compound; symmetry; system; functional; occupied surface-state level above the bulk VBM [eV]; E_CBM − E_SS (lowest unoccupied surface state) [eV]; tensile surface stress τ averaged over in-plane directions [N/m]
trigonal Ba10(PO4)6S(01-11) slab; P-3, No. 147; O termination above Ba, O, O, PO, Ba, O, Ba, O, P and BaO3; r2SCAN; 0.22; 0.31; 0.0